Simulation summary

crystal, space group, system, functional, remark, result
C1 P1 Sb2 Zr4, P-3m1, -, DFT (r2SCAN), -, interband ε2 (0.5 eV) 48; interband ε2 (0.75 eV) 30; interband ε2 (1 eV) 28; interband ε2 (1.25 eV) 28; interband ε2 (1.5 eV) 24; interband ε2 (2 eV) 18
Co1 Ru1 Y4, C2/c, -, DFT (r2SCAN), -, states at the Fermi level 0.72 per eV per atom
Pd6 Sb1 Sn1, P4/mmm, -, DFT (PBEsol), -, volume 15.8 Å³ per atom
zinc-blende CdS, F-43m, "temperature: 300, bands: hse06, carriers: holes, doping: 19", phonons at Γ and the response to a field (r2SCAN+rVV10), -, "static permittivity, as AMSET was given it 8.9; polar phonon's effective energy 37 meV"
diamond cubic silicon, -, pair made of Al on a lattice site and N on a lattice site (Al_Si–N_Si), hybrid DFT (HSE06), -, binding energy (positive if they attract) (Fermi level at the valence band's top) 1.60 eV; binding energy (positive if they attract) (Fermi level at mid-gap) 1.49 eV; binding energy (positive if they attract) (Fermi level at the conduction band's bottom) 0.77 eV; binding energy (positive if they attract) (between neutral defects) 2.06 eV
Au1 Cu6 Pd5, Immm, -, DFT (r2SCAN), -, "electrons per atom (filled shells, Pd 4d) 9.5; band centre from the Fermi level (filled shells, Pd 4d) -2.52 eV; electrons per atom (filled shells, Cu 3d) 9.8; band centre from the Fermi level (filled shells, Cu 3d) -2.05 eV; electrons per atom (filled shells, Au 5d) 9.7; band centre from the Fermi level (filled shells, Au 5d) -4.64 eV"
Al1 Zr7, Pm-3, -, "a learned potential, on a structure that the potential relaxed and DFT didn't", -, "volume by a learned potential, on a structure that it relaxed and DFT didn't 21.90 Å³ per atom; formation energy by a learned potential, on a structure that it relaxed and DFT didn't -0.047 eV per atom; energy above rivals by a learned potential, on a structure that it relaxed and DFT didn't 101 meV per atom"
LaOBr, P4/nmm, electrons, r2SCAN + SOC, -, Seebeck coefficient at 900 K (doping 1e+18 per cm³) -625 μV/K; Seebeck coefficient at 900 K (doping 1e+19 per cm³) -427 μV/K; Seebeck coefficient at 900 K (doping 1e+20 per cm³) -235 μV/K; Seebeck coefficient at 900 K (doping 1e+21 per cm³) -75 μV/K
P42/mnm RuO2(100) on Fm-3m BaF2(110), -, -, r2SCAN+rVV10, this method failed a lab check: work of separation, work of separation 0.598 J/m²
In3Ga5Te4Se4, Pm, -, TASK, -, computed widest gap near the Fermi level 1.542 eV; computed gap between filled and empty levels 1.542 eV
BN, F-43m, Be on B's site next to Be on B's site, DFT (r2SCAN), -, binding energy (positive if they attract) (Be_B(-1) + Be_B(-1) → Be_B–Be_B(-2)) -0.78 eV
Ag1 Ca1 Rh1, Imma, -, DFT (r2SCAN), "metallic, and in good metals electrons carry most of the heat", electronic thermal conductivity by Wiedemann Franz at 300 K 18 W/(m K); bulk over shear modulus 2.56; longitudinal sound speed 4.54 km/s; transverse sound speed 2.30 km/s; mean sound speed 2.58 km/s; Debye temperature 286 K; minimum lattice thermal conductivity 0.71 W/(m K)
InGaZnO4, P2/m, "Mg on Zn's site next to a vacancy of Ga, an ordered alloy", PBE0, -, metastable transition level above valence band (-2/-3) 2.03 eV
La7Nb, Fm-3m, -, DFT-LDA, -, density 7.61 g/cm³; energy above competing phases 216 meV/atom; states at Fermi level 1.67 per eV per atom
Ba3MgIr2O9, P-3m1, -, DFT (r2SCAN), -, "sizes of spin moments (with spin-orbit coupling, Ir) 0.71 μB"
Cu1 Ta5, C2/m, -, r2SCAN+rVV10, -, density of states within about 0.2 eV of the Fermi level 0.783 states/eV per atom